Task: estimate the DFT-r2SCAN result for Sc3O (P6322).
Answer: volume of the conventional unit cell (Z = 2) 143.1 Å³

Task: estimate the DFT-r2SCAN result for Ru2MoV8 (C2/m).
Answer: unit cell volume (Z = 2) 294.4 Å³

Q: What does PET-OMat-S (machine-learned potential) give for CSi7 (Pm)?
A: The cell volume is 139.9 Å³ and the number of formula units Z is 1.

Q: What does MACE-MPA-0 (machine-learned potential) give for AgCo2 (I4/mcm)?
A: The cell volume V (12 atoms) is 175.4 Å³ and the volume per atom is 14.62 Å³.

Q: What does DFT-PBEsol give for Cd3S2Se (P-3m1)?
A: The volume of the conventional unit cell is 123.1 Å³ and the number of formula units Z is 1.

Q: What does OFR2 give for WGe2 (I4/mmm)?
A: The conventional cell volume is 89.82 Å³ and the number of formula units Z is 2.

Q: What does DFT-r2SCAN give for CuNaSb (F-43m)?
A: The volume of the conventional unit cell is 253.2 Å³ and the number of formula units Z is 4.

Q: What does r2SCAN+U give for CuZn3B6O13 (Cm)?
A: The cell volume (Z = 2) is 414.9 Å³ and the volume per atom is 9.020 Å³.